Calculated properties

| Formula | Symmetry | Functional | Remark | Result |
|---|---|---|---|---|
| CuGaSeTe | R3m | HSE06+D3(BJ) | - | volume of the unit cell (hexagonal axes) 553.3 Å³; number of atoms in the cell 24; volume per atom 23.06 Å³ |
| Ti5VGa6 | Immm | PET-OMat-S (machine-learned potential) | - | volume of the unit cell (24 atoms) 370.6 Å³; volume per atom 15.44 Å³ |
| ilmenite-type sodium manganese trichloride | - | r2SCAN+U+rVV10 | - | volume of the unit cell (hexagonal axes) 686.7 Å³; number of atoms in the cell 30 |
| Zr$_3$CN$_2$ | P-3m1 | PBEsol | - | volume of the unit cell (Z = 1) 72.82 Å³ |
| c-zirconium(IV) oxide | - | PBEsol | - | volume of the unit cell (Z = 4) 129.1 Å³; volume per atom 10.75 Å³ |
| CsSmS2 | P63/mmc | r2SCAN+rVV10 | - | volume of the unit cell 238.9 Å³; number of atoms in the cell 8 |
| Hg$_3$Te$_2$Cl$_2$ | I2$_1$3 | PBEsol | - | volume of the unit cell 812.5 Å³; number of formula units Z 4 |
| Zr3C2 | P-3m1 | r2SCAN+rVV10 | - | volume of the unit cell (5 atoms) 78.15 Å³ |
| Ag$_2$HgSnSe$_3$S | Cm | r2SCAN+rVV10 | - | volume of the unit cell (16 atoms) 426.1 Å³ |
| LiMnMo2O8 | C2/m | r2SCAN+U | - | volume of the unit cell 312.2 Å³; number of atoms in the cell 24 |
| CoNi$_2$Ge$_6$ | Immm | PBE | - | volume of the unit cell (Z = 2) 281.1 Å³ |
| Fe$_3$N$_2$ | Pnma | PBEsol | - | volume of the unit cell 164.3 Å³; number of formula units Z 4; volume per atom 8.216 Å³ |
| Cd$_4$BeTe$_5$ | I-4 | HSEsol | - | volume of the unit cell (Z = 2) 620.6 Å³; volume per atom 31.03 Å³ |
| Sc$_2$Ni$_6$Si | C2/m | r2SCAN | - | volume of the unit cell (18 atoms) 231.3 Å³ |
| NbPt$_2$Al$_3$ | P4/mmm | r2SCAN | - | volume of the unit cell (Z = 1) 90.88 Å³ |
| Co$_3$RuAg$_6$Cu$_6$ | Pm | r2SCAN | doubtful | volume of the unit cell 221.9 Å³; number of atoms in the cell 16 |